First-principles data

| Compound | Symmetry | Theory | Lowest zone-center optical phonon frequency (negative if imaginary) [cm-1] | Average linear thermal expansion coefficient at 300 K [×10⁻⁶ K⁻¹] | Grüneisen parameter at 300 K | Cp(300 K) [J/(mol K)] | S(298.15 K) [J/(mol K)] |
|---|---|---|---|---|---|---|---|
| Hf2ZrC2N | I4mm | PBEsol | 136.3 | 5.507 | 1.643 | 115.74 | 117.30 |
| fluorite-type AuGa2 | - | PBEsol | 142.7 | 15.51 | 1.876 | 75.09 | 125.82 |